First-principles data

CrB$_2$ (#166) by MACE-MPA-0 (machine-learned potential) => volume of the conventional unit cell (hexagonal axes, Z = 6) 141.1 Å³, volume per atom 7.841 Å³
Sr$_2$Mn$_6$O$_{13}$ (#12) by PBE+U => volume of the conventional unit cell (Z = 2) 512.8 Å³, volume per atom 12.21 Å³
NiAs-type ScTe by DFT-LDA => cell volume V 95.93 Å³, number of formula units Z 2
Ag$_2$S (#63) by r2SCANh => conventional cell volume 247.1 Å³, number of formula units Z 4
Tl$_2$TeBr$_6$ (#128) by r2SCAN meta-GGA => conventional cell volume 610.6 Å³, number of formula units Z 2
Cu$_2$Ga$_2$O$_5$ (#33) by r2SCAN meta-GGA => unit cell volume 358.9 Å³, number of atoms in the cell 36
LaPdAs (I41md) by r2SCAN meta-GGA => volume of the unit cell (Z = 4) 273.2 Å³
KTlBr$_2$ (#164) by SevenNet-l3i5 (machine-learned potential) => unit cell volume 154.9 Å³, number of formula units Z 1
Cd2ZnSe3 (P3m1) by MACE-MPA-0 (machine-learned potential) => cell volume V 167.8 Å³, number of atoms in the cell 6
SrGaSi (#187) by r2SCAN meta-GGA => volume of the unit cell 71.61 Å³, number of formula units Z 1
EuSnSb$_2$ (#156) by DFT (PBEsol) => unit cell volume 162.5 Å³, number of formula units Z 1
Al$_3$V$_3$N$_8$ (#174) by PET-OMat-S (machine-learned potential) => cell volume V (14 atoms) 176.6 Å³
Hg$_2$PCl$_2$ (#14) by r2SCAN meta-GGA => unit cell volume (20 atoms) 489.2 Å³, volume per atom 24.46 Å³
LuBO$_3$ (#62) by r2SCAN meta-GGA => conventional cell volume (20 atoms) 229.6 Å³
Ge3Se4O2 (P1) by PET-OMAD-S (machine-learned potential) => cell volume 203.6 Å³, number of atoms in the cell 9
In2GaAlP4 (P3m1) by GFN1-xTB (tight binding) => unit-cell volume 192.1 Å³, number of atoms in the cell 8, volume per atom 24.01 Å³
Hf$_2$PdAu$_3$ (#99) by r2SCAN+D3(BJ)+SOC => unit cell volume (6 atoms) 105.4 Å³
wurtzite AlSb by PET-OMat-S (machine-learned potential) => volume of the unit cell (4 atoms) 120.9 Å³, volume per atom 30.23 Å³
SrLi$_2$Pt (#63) by PET-OMat-S (machine-learned potential) => unit-cell volume 367.2 Å³, number of formula units Z 4
Mo2S3Te (P3m1) by BEEF-vdW => unit cell volume (6 atoms) 125.8 Å³, volume per atom 20.96 Å³
KCuWN$_2$ (#115) by PET-OMat-S (machine-learned potential) => volume of the unit cell 85.02 Å³, number of atoms in the cell 5
Li$_2$NiSn (#216) by r2SCAN meta-GGA => volume of the conventional unit cell 229.9 Å³, number of atoms in the cell 16, volume per atom 14.37 Å³
HfGeSi2O8 (P3) by TPSS => cell volume V (12 atoms) 229.4 Å³
Fe$_{14}$AlGe (#65) by DFT (PBEsol) => volume of the conventional unit cell (32 atoms) 354.1 Å³, volume per atom 11.07 Å³